Computed values

1. CaRh2Zn2B (P4/mmm): OFR2 calculated energy gap 0.0 eV